Formula	Space group	Method	Remark	Result
MgSi2	R-3m	PET-OMat-S (machine-learned potential)	-	unit cell volume (hexagonal axes) 175.0 Å³; number of atoms in the cell 9
UPtAs2	No. 129	GGA-PBEsol	-	volume of the conventional unit cell 144.7 Å³; number of formula units Z 2; volume per atom 18.08 Å³
SrSn4	No. 63	GGA-PBE	-	cell volume V (Z = 4) 591.4 Å³
CdZnSe2	No. 156	PET-OMAD-S (machine-learned potential)	-	unit cell volume 100.8 Å³; number of atoms in the cell 4; volume per atom 25.19 Å³
NiSbO(PO4)	No. 15	r²SCAN+U+rVV10	-	unit cell volume (Z = 8) 749.4 Å³
AgBiO2	No. 11	r²SCAN	-	conventional cell volume (8 atoms) 143.2 Å³
In3GaP2As2	No. 8	r²SCAN	-	volume of the unit cell (16 atoms) 409.6 Å³
Ti4O4TeS3	No. 107	r²SCAN+D3(BJ)	-	unit cell volume (24 atoms) 353.2 Å³
Hf4C	No. 221	BEEF-vdW	-	unit cell volume 94.87 Å³; number of atoms in the cell 5
CuCd4O5	C2/m	r²SCAN+U	-	cell volume 248.6 Å³; number of formula units Z 2; volume per atom 12.43 Å³
Ta2NbN3	No. 174	PET-OMAD-S (machine-learned potential)	-	cell volume 67.66 Å³; number of formula units Z 1
siderite (FeCO3)	R-3c	GGA-PBE	-	unit cell volume (hexagonal axes, Z = 6) 297.9 Å³
SrPb5Te6	No. 162	SevenNet-l3i5 (machine-learned potential)	-	unit cell volume (12 atoms) 432.4 Å³
Rb4HfSe4	No. 121	HSE06	-	unit cell volume 919.5 Å³; number of atoms in the cell 18
MgYPd2	No. 123	GGA-PBEsol	-	unit cell volume (4 atoms) 73.15 Å³
BeTe	No. 136	MS1	-	conventional cell volume (Z = 4) 189.8 Å³
C14 ZrOs2	-	r²SCAN	-	conventional cell volume (Z = 4) 200.9 Å³
Ba6Co6O16F	No. 8	r²SCAN+U	-	conventional cell volume 805.0 Å³; number of atoms in the cell 58
La3AsS3	No. 11	HSE06	-	unit cell volume (14 atoms) 405.5 Å³; volume per atom 28.97 Å³
Ba6Mg6In4GaGe	No. 189	mBEEF	-	cell volume V (18 atoms) 588.6 Å³
Cu3Au-type Pt3Sn	-	r²SCAN	-	unit cell volume 65.41 Å³; number of formula units Z 1
SiSe2	No. 15	LDA	doubtful: it relaxed to a cell whose proportions differ from the given one's by over 8%	cell volume 311.5 Å³; number of formula units Z 4
KPb2Br5	I4/mcm	PET-OMat-S (machine-learned potential)	-	cell volume V (Z = 4) 1085 Å³
SrAu2Zn2	I4/mmm	GGA-PBEsol	-	unit cell volume 207.4 Å³; number of formula units Z 2
GdHSe	P-6m2	r²SCAN	-	unit-cell volume (Z = 1) 51.60 Å³; volume per atom 17.20 Å³
RuPtNi3Al3	No. 38	r²SCAN	-	cell volume V 199.6 Å³; number of atoms in the cell 16
PbLa2O5	No. 62	r²SCAN	-	cell volume V 546.2 Å³; number of atoms in the cell 32
BeCu2PbSe4	No. 39	MACE-MPA-0 (machine-learned potential)	-	unit cell volume 733.6 Å³; number of atoms in the cell 32; volume per atom 22.93 Å³
Ga3Al2Sb5	No. 8	GGA-PBEsol	-	unit cell volume 576.9 Å³; number of formula units Z 2
K2ZnZrS4	No. 216	LDA	-	cell volume V 1153 Å³; number of formula units Z 4
PtNiSiGe	No. 4	PET-OMat-S (machine-learned potential)	-	unit cell volume (Z = 4) 233.9 Å³
B3N2P	I-4m2	GAM	-	unit cell volume (Z = 2) 92.41 Å³